Calculated properties

According to r2SCAN with spin–orbit coupling, electrons in LiBa2ReN4 (space group P21/m) has an absolute Seebeck coefficient S(T = 900 K) at doping level N = 1e+18 cm⁻³ of -622 μV/K, an absolute Seebeck coefficient S(T = 900 K) at doping level N = 1e+19 cm⁻³ of -424 μV/K, an absolute Seebeck coefficient S(T = 900 K) at doping level N = 1e+20 cm⁻³ of -230 μV/K and an absolute Seebeck coefficient S(T = 900 K) at doping level N = 1e+21 cm⁻³ of -69 μV/K.
At the DFT (r2SCAN) level, triclinic As1 Au2 In1 S4 (space group No. 1) (under 2 GPa pressure) shows a static ε_r of 13.6.
At the r2SCAN shifted to the HSE06 gap level, monoclinic Ag2 Ca2 F7 (space group No. 12) shows a direct optical absorption onset E_onset at 10 μm⁻¹ of 1.46 eV.
According to DFT (r2SCAN), tetragonal Ir1 Pd3 Ti4 (space group No. 123) has a N(E_F) with SOC of 0.80 per eV per atom.